First-principles data

| Compound | Space group | System | Theory | Least direct gap by G0W0 from HSE06 with spin-orbit coupling [eV] | Excess of the least direct gap over the band gap by G0W0 from HSE06 with spin-orbit coupling [eV] |
|---|---|---|---|---|---|
| TlAuS | Pmma | start: HSE06 | G0W0 from HSE06 (with r²SCAN's spin-orbit coupling added) | 0.96 | 0.21 |